Simulation summary

At the B3LYP level, spinel ZnCr₂O₄ shows a NAC-corrected ω_max at Γ of 700 cm⁻¹.